r2SCAN meta-GGA gives LuCsO2 in #160 a total magnetic moment per atom of 0.0 μ_B/atom.
HSE06 hybrid DFT predicts that NASICON-type Na3Sc2P3O12 in #9 has a total magnetic moment per atom of 0.0 μ_B/atom.
optB86b-vdW gives CaHI in #129 a total magnetic moment per atom of 0.0 μ_B/atom.
r2SCAN meta-GGA predicts that Cs4P2O7 in Amm2 has a total magnetic moment per atom of 0.0 μ_B/atom.
r2SCAN meta-GGA gives Al7Ag2Y3 in #166 a total magnetic moment per atom of 0.0 μ_B/atom.
MS2 predicts that Cu2Co3Ni3 in P-4m2 has a total magnetic moment per atom of 0.9 μ_B/atom.
r2SCAN meta-GGA predicts that InMg2Li2 in #160 has a total magnetic moment per atom of 0.0 μ_B/atom.
r2SCAN+D4 gives Se2Br3Cl3 in P-1 a total magnetic moment per atom of 0.0 μ_B/atom.